DFT results

We ran r2SCAN+rVV10 on cadmium(II) selenide (CdSe) [P63mc] (at 300 K) and found that its median free path (heat carriers) is 95 nm, its median speed (heat carriers) is 1.6 km/s and its median lifetime (heat carriers) is 60 ps.
We ran DFT (PBEsol) on Cs2PtCd [P-3m1] and found that its bulk modulus is 20 GPa.
We ran HSE06 hybrid DFT on the (11-1) surface of Al2(SO4)(OH)3Cl·6H2O [C2/c] (ending in O (out of OH2) over H, 2 H (out of OH2) and H, from the bulk band edges) and found that its surface ionization energy is 8.70 eV.
We ran r2SCAN meta-GGA on LiSrAlF6 [P-31c] (at 300 K) and found that its cubic forces at classical thermal displacements percent of harmonic is 17, its four phonon percent of heat carrying phonons scattering is 12 and its tunnelling percent of conductivity is 21.
When Au7Zn2Al2 [Imm2] is calculated with r2SCAN meta-GGA, the reflectance (450 nm) is 71 %, the reflectance (550 nm) is 72 %, the reflectance (633 nm) is 75 % and the reflectance (650 nm) is 76 %.
We ran r2SCAN with HSE06 band edges on Ca(Li) in Li4SeO5 [C2/c] (site 8f at 0.11 0.17 0.44, in the growth that favours it most) (remark: further charges may be stable) and found that its formation energy with Fermi level in mid gap is 1.76 eV.
We ran WC on LuSc3In4 [I4/mmm] and found that its density of states within about 0.4 eV of the Fermi level is 0.860 states/eV per atom.
We ran r2SCAN meta-GGA on the VNi2Ga/Cd2SeTe(110) contact and found that its interface energy is 0.87 J/m².
We ran r2SCAN with spin–orbit coupling on bytízite (Cu3SbSe3) and found that its valence spin splitting is 0.00 meV, its valence spin splitting coefficient α is 0.00 eV Å, its conduction spin splitting is 0.00 meV and its conduction spin splitting coefficient α is 0.00 eV Å.
We ran r2SCAN meta-GGA on Mg2Ir3Ga2 [R-3m] and found that its plasma frequency is 4.62 eV, its rms Fermi velocity is 5.65 ×10⁵ m/s, its resistivity times mean free path is 14.4 ×10⁻¹⁶ Ω m², its lowest plasma frequency is 3.81 eV, its highest plasma frequency is 4.98 eV and its resistivity times mean free path along best axis is 12.9 ×10⁻¹⁶ Ω m².
We ran r2SCAN+rVV10 on Cs2NaTlAs2 [Ibam] and found that its mean Bader basin volume (Cs) is 40.7 Å³, its mean Bader basin volume (Na) is 10.3 Å³, its mean Bader basin volume (Tl) is 26.2 Å³ and its mean Bader basin volume (As) is 41.6 Å³.
We ran r2SCAN meta-GGA on HfNi6Sn [P4/mmm] and found that its reflectance (450 nm) is 47 %, its reflectance (550 nm) is 62 %, its reflectance (633 nm) is 69 % and its reflectance (650 nm) is 69 %.
We ran r2SCAN meta-GGA on CsNpTaO6 [Imma] and found that its volume is 17.2 Å³ per atom.
We ran the study of adsorption in the RPA (on RPBE's orbitals and structures) on the (11-20) surface of Rh3Zn2Sb [P-3m1] and found that its energy of CO on one atom less that at its best other site, in the RPA is -0.13 eV.
When Y2IrSi2 [P4/mbm] is calculated with r2SCAN meta-GGA, the permittivity at 633 nm (ε1) is 11 and the permittivity at 633 nm (ε2) is 13.
We ran HSE06 hybrid DFT on KTl2OsCl8 [P2/m] and found that its calculated least direct gap is 0.80 eV.
We ran r2SCAN meta-GGA on Sr4Ir6O19 [I23] and found that its mean phonon frequency (Sr) is 113 cm-1, its mean phonon frequency (Ir) is 193 cm-1 and its mean phonon frequency (O) is 439 cm-1.
We ran r2SCAN+rVV10 on Zr2Se(010) grown on c-BN(110) (remark: this method failed a lab check: work of separation) and found that its work of separation is 1.94 J/m².
When NbW [Fd-3m] is calculated with r2SCAN meta-GGA, the elastic constant (C11) is 396 GPa, the elastic constant (C12) is 170 GPa and the elastic constant (C44) is 58.1 GPa.
When LaAlPAs [R3m] is calculated with DFT (PBEsol) (remark: doubtful), the mean electronic relative permittivity is 11.12 and the long-wavelength refractive index (mean over directions) is 3.335.
We ran r2SCAN meta-GGA on YbPt2Si [Pnma] and found that its interband ε2 (0.5 eV) is 64, its interband ε2 (0.75 eV) is 40, its interband ε2 (1 eV) is 30, its interband ε2 (1.25 eV) is 27, its interband ε2 (1.5 eV) is 20 and its interband ε2 (2 eV) is 18.
We ran PET-OMat-S+D3(BJ) (machine-learned potential) on GeSi4C4Sn [I-4] and found that its shear modulus (Hill average) is 122.2 GPa, its Young's modulus (Hill average) is 291.4 GPa, its elastic constant C11 is 291.7 GPa, its elastic constant C12 is 77.70 GPa, its elastic constant C13 is 102.2 GPa and its elastic constant C33 is 273.7 GPa.
We ran r2SCAN with HSE06 band edges on V(O) in Sr3Sn2O7 [Cmcm] (site 4c at 0 0.68 0.25) (remark: further charges may be stable; The perfect crystal gains by a distortion that a defect or a carrier set off in another calculation, so it is probably unstable at 0 K, and these numbers are for the undistorted form) and found that its zero phonon line (hole capture at charge 0) is 2.83 eV, its relaxation energy (hole capture at charge 0) is 1.21 eV, its mean phonon energy (hole capture at charge 0) is 46 meV, its lower bound on the Huang Rhys factor (hole capture at charge 0) is 26.5, its classical barrier to nonradiative capture (hole capture at charge 0) is 0.54 eV and its emission peak if radiative (hole capture at charge 0) is 1.62 eV.
We ran r2SCAN with spin–orbit coupling on free carriers (electrons) in kesterite-type Ag2ZnGeS4 and found that its highest power factor over relaxation time (with a coefficient of at least 100 microvolt per K, 900 K) is 8.4 ×10¹⁰ W/(m K² s).